V₅MoMn₄ (space group P4/mmm, no. 123)
functional: DFT (r2SCAN)
states at the Fermi level per eV per atom of its element (V 3d): 0.41
states at the Fermi level per eV per atom of its element (Mo 4d): 0.24
states at the Fermi level per eV per atom of its element (Mn 3d): 0.27

La₂ScMg₃ (space group P4/mmm, no. 123)
functional: DFT (r2SCAN)
states at the Fermi level per eV per atom of its element (La 5d): 1.40
states at the Fermi level per eV per atom of its element (La 4f): 0.13
states at the Fermi level per eV per atom of its element (Sc 3d): 0.91

Zr₃NiC (space group Cmcm, no. 63)
functional: DFT (r2SCAN)
states at the Fermi level per eV per atom of its element (Zr 4d): 0.67
states at the Fermi level per eV per atom of its element (Ni 3d): 0.46
states at the Fermi level per eV per atom of its element (C 2p): 0.10

Co₂AuSn₄ (space group R3̄m, no. 166)
functional: DFT (r2SCAN)
states at the Fermi level per eV per atom of its element (Co 3d): 0.84
states at the Fermi level per eV per atom of its element (Au 5d): 0.092
states at the Fermi level per eV per atom of its element (Sn 5s): 0.038
states at the Fermi level per eV per atom of its element (Sn 5p): 0.29

TaCr (space group P6₃/mmc, no. 194)
functional: DFT (r2SCAN)
states at the Fermi level per eV per atom of its element (Ta 5d): 0.44
states at the Fermi level per eV per atom of its element (Cr 3d): 0.70

YV₂Co₁₀ (space group Immm, no. 71)
functional: DFT (r2SCAN)
states at the Fermi level per eV per atom of its element (Y 4d): 0.41
states at the Fermi level per eV per atom of its element (V 3d): 0.89
states at the Fermi level per eV per atom of its element (Co 3d): 0.73

YScIr₄ (space group F4̄3m, no. 216)
functional: DFT (r2SCAN)
states at the Fermi level per eV per atom of its element (Y 4d): 0.46
states at the Fermi level per eV per atom of its element (Sc 3d): 0.48
states at the Fermi level per eV per atom of its element (Ir 5d): 0.57

Ho₂Fe₂O₇ (space group Fd3̄m, no. 227)
functional: r2SCAN+U
states at the Fermi level per eV per atom of its element (Ho 5d): 0.015
states at the Fermi level per eV per atom of its element (Fe 3d): 0.18
states at the Fermi level per eV per atom of its element (O 2p): 0.20

Ni₂CuGe₄ (space group R3̄m, no. 166)
functional: DFT (r2SCAN)
states at the Fermi level per eV per atom of its element (Ni 3d): 0.36
states at the Fermi level per eV per atom of its element (Cu 3d): 0.16
states at the Fermi level per eV per atom of its element (Ge 4s): 0.067
states at the Fermi level per eV per atom of its element (Ge 4p): 0.29

CaAgGa₂Al₂ (space group P3̄m1, no. 164)
functional: DFT (r2SCAN)
states at the Fermi level per eV per atom of its element (Ca 3d): 0.31
states at the Fermi level per eV per atom of its element (Ag 4d): 0.052
states at the Fermi level per eV per atom of its element (Ga 4s): 0.031
states at the Fermi level per eV per atom of its element (Ga 4p): 0.36
states at the Fermi level per eV per atom of its element (Al 3p): 0.21

CrAl₅ (space group P6₃22, no. 182)
functional: DFT (r2SCAN)
states at the Fermi level per eV per atom of its element (Cr 3d): 0.88
states at the Fermi level per eV per atom of its element (Al 3p): 0.14

Ca₂ZnSb (space group Amm2, no. 38)
functional: r2SCAN+rVV10
states at the Fermi level per eV per atom of its element (Ca 3d): 0.27
states at the Fermi level per eV per atom of its element (Zn 3d): 0.003
states at the Fermi level per eV per atom of its element (Sb 5s): 0.008
states at the Fermi level per eV per atom of its element (Sb 5p): 0.038

MgPt₆Sb (space group P4/mmm, no. 123)
functional: DFT (r2SCAN)
states at the Fermi level per eV per atom of its element (Pt 5d): 0.64
states at the Fermi level per eV per atom of its element (Sb 5s): 0.003
states at the Fermi level per eV per atom of its element (Sb 5p): 0.080

CaNi₄As₂ (space group P4₂/mnm, no. 136)
functional: DFT (r2SCAN)
states at the Fermi level per eV per atom of its element (Ca 3d): 0.33
states at the Fermi level per eV per atom of its element (Ni 3d): 0.84
states at the Fermi level per eV per atom of its element (As 4s): 0.026
states at the Fermi level per eV per atom of its element (As 4p): 0.47

Sc₂MnSn₂ (space group C2/m, no. 12)
functional: DFT (r2SCAN)
states at the Fermi level per eV per atom of its element (Sc 3d): 0.69
states at the Fermi level per eV per atom of its element (Mn 3d): 0.30
states at the Fermi level per eV per atom of its element (Sn 5s): 0.010
states at the Fermi level per eV per atom of its element (Sn 5p): 0.13

InGa (space group Pmmn)
functional: DFT (r2SCAN)
states at the Fermi level per eV per atom of its element (In 5s): 0.13
states at the Fermi level per eV per atom of its element (In 5p): 0.24
states at the Fermi level per eV per atom of its element (Ga 4s): 0.097
states at the Fermi level per eV per atom of its element (Ga 4p): 0.30

V₄P₃ (space group C2/m, no. 12)
functional: DFT (r2SCAN)
states at the Fermi level per eV per atom of its element (V 3d): 0.82
states at the Fermi level per eV per atom of its element (P 3p): 0.080

YPt₂In (space group P6₃/mmc, no. 194)
functional: DFT (r2SCAN)
states at the Fermi level per eV per atom of its element (Y 4d): 0.62
states at the Fermi level per eV per atom of its element (Pt 5d): 0.23
states at the Fermi level per eV per atom of its element (In 5s): 0.048
states at the Fermi level per eV per atom of its element (In 5p): 0.81

ordered IrGa₀.₇₅Al₀.₂₅ (space group P4/mmm, no. 123)
functional: DFT (r2SCAN)
states at the Fermi level per eV per atom of its element (Ir 5d): 0.35
states at the Fermi level per eV per atom of its element (Ga 4s): 0.046
states at the Fermi level per eV per atom of its element (Ga 4p): 0.078
states at the Fermi level per eV per atom of its element (Al 3p): 0.065

Ba₂Au₅Sn₃ (space group Ibam, no. 72)
functional: DFT (r2SCAN)
states at the Fermi level per eV per atom of its element (Ba 5d): 0.55
states at the Fermi level per eV per atom of its element (Au 5d): 0.10
states at the Fermi level per eV per atom of its element (Sn 5s): 0.051
states at the Fermi level per eV per atom of its element (Sn 5p): 0.62

Pd₂Ag₅ (space group C2/c, no. 15)
functional: DFT (r2SCAN)
states at the Fermi level per eV per atom of its element (Pd 4d): 0.27
states at the Fermi level per eV per atom of its element (Ag 4d): 0.042

Co₂NiCu (space group P4mm, no. 99)
functional: DFT (r2SCAN)
states at the Fermi level per eV per atom of its element (Co 3d): 0.56
states at the Fermi level per eV per atom of its element (Ni 3d): 0.52
states at the Fermi level per eV per atom of its element (Cu 3d): 0.14

AgAu₂Zn (space group Imm2, no. 44)
functional: DFT (r2SCAN)
states at the Fermi level per eV per atom of its element (Ag 4d): 0.053
states at the Fermi level per eV per atom of its element (Au 5d): 0.066
states at the Fermi level per eV per atom of its element (Zn 3d): 0.005

YAu₅ (space group Cm, no. 8)
functional: DFT (r2SCAN)
states at the Fermi level per eV per atom of its element (Y 4d): 0.91
states at the Fermi level per eV per atom of its element (Au 5d): 0.13